DFT results

ordered GaTe0.5Se0.5 in R3m, +1.5% isotropic strain within the (0001) plane
functional: r2SCAN+D3(BJ)
energy difference ΔE with respect to the unstrained lattice: 3.694 meV atom⁻¹
average of the two in-plane principal stresses (tension taken as positive): 1.474 GPa

Ba2 F6 Mg1 in I4/mmm, shear strain of +1.5% between the [001] and [100] directions
functional: r2SCAN
energy difference ΔE with respect to the unstrained lattice: 0.425 meV atom⁻¹
shear stress τ: 0.624 GPa

Au2 Pt3 Rh3 Zn4 in I4/mmm, -1.6% uniaxial deformation along [001]
functional: SevenNet-0 (machine-learned potential)
energy difference ΔE with respect to the unstrained lattice: 0.253 meV atom⁻¹
σ_uniaxial (tensile > 0): -0.341 GPa

Ge2 S3 Se1 Sn2 in R3m, shear strain of +3.38% between the [1-100] and [0001] directions
functional: PBE0
remark: doubtful: it relaxed to a cell whose proportions differ from the given one's by over 8%
energy difference ΔE with respect to the unstrained lattice: 1.903 meV atom⁻¹
shear stress τ: 0.857 GPa